{"formula": "MoMnB2 (molybdenum manganese boride)", "sg": "I41md", "xc": "LAK", "total spin moment [μB/formula unit]": 2.67}